First-principles data

1. Bi2Mo2O9 (P2_1/c): DFT-PBEsol (remark: of the electrons alone, at long wavelengths) refr. index 2.35, double refraction 0.0567